Within DFT-r2SCAN, Al4Tb (Imma) (remark: metallic, and in good metals electrons carry most of the heat) is found to have a K/G of 1.39, a longitudinal wave velocity of 5.86 km s⁻¹, a transverse acoustic velocity of 3.55 km s⁻¹, a mean sound speed of 3.93 km s⁻¹, a characteristic Debye temperature Θ of 439 K and a κ_min of 1.0 W m-1 K-1. Zn4Pd5Mn (P4/mmm) was studied in DFT-r2SCAN (remark: metallic, and in good metals electrons carry most of the heat), where its K/G equals 2.42, its longitudinal wave velocity equals 4.93 km s⁻¹, its transverse acoustic velocity equals 2.54 km s⁻¹, its mean sound speed equals 2.85 km s⁻¹, its characteristic Debye temperature Θ equals 351 K and its κ_min equals 0.96 W m-1 K-1. Within DFT-r2SCAN, Al4Sr11BaO16F4 (P422) is found to have a K/G of 1.63, a longitudinal wave velocity of 6.05 km s⁻¹, a transverse acoustic velocity of 3.52 km s⁻¹, a mean sound speed of 3.90 km s⁻¹, a characteristic Debye temperature Θ of 478 K and a κ_min of 1.2 W m-1 K-1. YMnSi (P4/nmm) was studied in DFT-r2SCAN (remark: metallic, and in good metals electrons carry most of the heat), where its K/G equals 1.30, its longitudinal wave velocity equals 5.95 km s⁻¹, its transverse acoustic velocity equals 3.66 km s⁻¹, its mean sound speed equals 4.04 km s⁻¹, its characteristic Debye temperature Θ equals 449 K and its κ_min equals 1.0 W m-1 K-1.